Simulation summary

With r2SCAN, we obtain for Cu3NiSe4 (space group I-42m) an average Bader charge of Cu of 0.49 e, an average Bader charge of Ni of 0.53 e and an average Bader charge of Se of -0.50 e.
With r2SCAN, we obtain for FePd8Zn2 (space group Immm) an average Bader charge of Fe of 0.85 e, an average Bader charge of Pd of -0.24 e and an average Bader charge of Zn of 0.52 e.
With r2SCAN+rVV10, we obtain for C28H24Cl2CuN16O8 (space group P-1) an average Bader charge of Cu of 1.18 e, an average Bader charge of C of 0.27 e, an average Bader charge of O of -1.05 e, an average Bader charge of N of -0.58 e, an average Bader charge of H of 0.11 e and an average Bader charge of Cl of 3.29 e.
With r2SCAN+rVV10, we obtain for C20H24N2O10 (space group P-1) an average Bader charge of C of 0.38 e, an average Bader charge of H of 0.29 e, an average Bader charge of O of -1.24 e and an average Bader charge of N of -1.14 e.
With r2SCAN, we obtain for ordered Ga0.25Al1.75O3 (space group R-3) an average Bader charge of Ga of 2.01 e, an average Bader charge of Al of 2.59 e and an average Bader charge of O of -1.68 e.
Calculations on Ba5Sb2O10 (space group Cmc21) with r2SCAN yield an average Bader charge of Ba of 1.58 e, an average Bader charge of Sb of 2.95 e and an average Bader charge of O of -1.38 e.
Calculations on Ti4CuC3 (space group P63/mmc) with r2SCAN yield an average Bader charge of Ti of 1.66 e, an average Bader charge of Cu of -0.96 e and an average Bader charge of C of -1.89 e.
Calculations on CaMg4 (space group Immm) with r2SCAN yield an average Bader charge of Ca of 1.21 e and an average Bader charge of Mg of -0.22 e.
Calculations on BaCaPdAu (space group R3m) with r2SCAN yield an average Bader charge of Ba of 1.22 e, an average Bader charge of Ca of 1.32 e, an average Bader charge of Pd of -1.28 e and an average Bader charge of Au of -1.27 e.
Calculations on Ni2Fe3W(PO4)6 (space group R3) with r2SCAN+U yield an average Bader charge of Ni of 1.46 e, an average Bader charge of Fe of 2.07 e, an average Bader charge of W of 2.99 e, an average Bader charge of P of 3.90 e and an average Bader charge of O of -1.48 e.
With r2SCAN, we obtain for Pt9AgSn2 (space group P4/mmm) an average Bader charge of Pt of -0.32 e, an average Bader charge of Ag of 0.32 e and an average Bader charge of Sn of 1.26 e.
Calculations on Ag2Pt(NH3)4(C2O4)2 (space group P21/c) with r2SCAN+rVV10 yield an average Bader charge of Ag of 0.54 e, an average Bader charge of Pt of 0.93 e, an average Bader charge of C of 1.71 e, an average Bader charge of O of -1.19 e, an average Bader charge of N of -1.15 e and an average Bader charge of H of 0.44 e.
Calculations on Sr3TeO4I2 (space group Amm2) with r2SCAN yield an average Bader charge of Sr of 1.60 e, an average Bader charge of Te of 2.25 e, an average Bader charge of I of -0.80 e and an average Bader charge of O of -1.36 e.
Calculations on MnSiB (space group P21/m) with r2SCAN yield an average Bader charge of Mn of 0.27 e, an average Bader charge of Si of 0.32 e and an average Bader charge of B of -0.59 e.
With r2SCAN, we obtain for Hf4AuZn3 (space group Pmm2) an average Bader charge of Hf of 1.19 e, an average Bader charge of Au of -1.76 e and an average Bader charge of Zn of -1.00 e.
Calculations on IrSI (space group Pmmn) with r2SCAN+rVV10 yield an average Bader charge of Ir of 0.46 e, an average Bader charge of S of -0.33 e and an average Bader charge of I of -0.13 e.
Calculations on K2PaIr3O12 (space group C2) with r2SCAN yield an average Bader charge of K of 0.92 e, an average Bader charge of Pa of 2.98 e, an average Bader charge of Ir of 2.30 e and an average Bader charge of O of -0.97 e.
With r2SCAN, we obtain for Pt2ZrGe (space group Cmcm) an average Bader charge of Pt of -1.02 e, an average Bader charge of Zr of 1.85 e and an average Bader charge of Ge of 0.19 e.
Calculations on ZrVGa2 (space group Pnma) with r2SCAN yield an average Bader charge of Zr of 1.35 e, an average Bader charge of V of 0.43 e and an average Bader charge of Ga of -0.89 e.
Calculations on RbNa2Hg2Br7 (space group Imm2) with r2SCAN+rVV10 yield an average Bader charge of Rb of 0.89 e, an average Bader charge of Na of 0.87 e, an average Bader charge of Hg of 0.73 e and an average Bader charge of Br of -0.58 e.
With r2SCAN, we obtain for Sr3In3Al2 (space group C2/m) an average Bader charge of Sr of 1.31 e, an average Bader charge of In of -1.07 e and an average Bader charge of Al of -0.36 e.
Calculations on La12Fe6Ga (space group Im-3) with r2SCAN yield an average Bader charge of La of 0.78 e, an average Bader charge of Fe of -1.20 e and an average Bader charge of Ga of -1.82 e.
Calculations on Ca2Cu3Ge (space group P63/mmc) with r2SCAN yield an average Bader charge of Ca of 1.30 e, an average Bader charge of Cu of -0.54 e and an average Bader charge of Ge of -0.98 e.
Calculations on Nb2CrMn (space group P4/mmm) with r2SCAN yield an average Bader charge of Nb of 0.53 e, an average Bader charge of Cr of -0.30 e and an average Bader charge of Mn of -0.77 e.
With r2SCAN+rVV10, we obtain for Rb2NaAlP2 (space group Ibam) an average Bader charge of Rb of 0.73 e, an average Bader charge of Na of 0.79 e, an average Bader charge of Al of 2.08 e and an average Bader charge of P of -2.17 e.
With r2SCAN, we obtain for Li6MoN4 (space group P42/nmc) an average Bader charge of Li of 0.86 e, an average Bader charge of Mo of 2.13 e and an average Bader charge of N of -1.83 e.
Calculations on Mg2Rh3Si (space group Cmmm) with r2SCAN yield an average Bader charge of Mg of 1.59 e, an average Bader charge of Rh of -1.29 e and an average Bader charge of Si of 0.68 e.
With r2SCAN, we obtain for Cu12GaAl3 (space group P4/mmm) an average Bader charge of Cu of -0.42 e, an average Bader charge of Ga of 0.23 e and an average Bader charge of Al of 1.61 e.
With r2SCAN, we obtain for Ta2NbMn9 (space group P1) an average Bader charge of Ta of 0.66 e, an average Bader charge of Nb of 0.71 e and an average Bader charge of Mn of -0.23 e.
With r2SCAN+rVV10, we obtain for Rb2MoO2S2 (space group C2/c) an average Bader charge of Rb of 0.86 e, an average Bader charge of Mo of 2.20 e, an average Bader charge of O of -1.03 e and an average Bader charge of S of -0.93 e.
With r2SCAN, we obtain for Rh4ZnAl3 (space group I4/mmm) an average Bader charge of Rh of -1.67 e, an average Bader charge of Zn of 0.46 e and an average Bader charge of Al of 2.07 e.
Calculations on Ca2Rh4Sn3Ge (space group P-4m2) with r2SCAN yield an average Bader charge of Ca of 1.45 e, an average Bader charge of Rh of -0.95 e, an average Bader charge of Sn of 0.29 e and an average Bader charge of Ge of 0.01 e.